DFT results

Na₃ZrF₇ in Cm, #8 / r2SCAN meta-GGA / computed least direct gap: 7.09 eV
BeGaAlSe₄ in I4̄, #82, at 600 K / r2SCAN meta-GGA / frequency below which heat is carried in 100 nm grains (50%): 60 cm-1 / frequency below which heat is carried in 100 nm grains (90%): 123 cm-1